Simulation summary

Calculations on Cu5O4Y (C2/c) with r2SCAN yield a volume of the conventional unit cell (80 atoms) of 1050 Å³.
Calculations on CoFeGeSbTa2 (I2_12_12_1) with r2SCAN+rVV10 yield a unit cell volume of 386.6 Å³ and a number of formula units Z of 4.
Calculations on AuNV2 (R-3m) with r2SCAN yield a unit cell volume (hexagonal axes, Z = 3) of 148.2 Å³ and a volume per atom of 12.35 Å³.
Calculations on LiIn (Pm-3m) with PBE yield a unit cell volume (Z = 1) of 39.71 Å³.
With r2SCAN+U, we obtain for CoMg7Mo16O32 (I-42m) a unit cell volume of 1355 Å³, a number of formula units Z of 2 and a volume per atom of 12.10 Å³.
With PET-OMAD-S (machine-learned potential), we obtain for C4NbScTi2 (Imma) a volume of the conventional unit cell of 342.4 Å³ and a number of formula units Z of 4.
Calculations on Mg3O4Zn (Cmmm) with PBE yield a cell volume V of 155.9 Å³ and a number of atoms in the cell of 16.
With HSE06, we obtain for AlGa4NP4 (R3m) a conventional cell volume (hexagonal axes, Z = 3) of 549.7 Å³ and a volume per atom of 18.32 Å³.
Calculations on Ga2PtRu (P4/mmm) with HSE06 yield a unit cell volume of 55.76 Å³ and a number of formula units Z of 1.
With r2SCAN+rVV10, we obtain for FeNTi2 (R-3m) a conventional cell volume (hexagonal axes) of 143.6 Å³, a number of atoms in the cell of 12 and a volume per atom of 11.96 Å³.
With HSE06, we obtain for Pb3Hg2S5 (C2/m) a cell volume (Z = 2) of 503.5 Å³ and a volume per atom of 25.18 Å³.
Calculations on BCuO2 (I-42d) with PBEsol yield a unit-cell volume (Z = 4) of 127.3 Å³.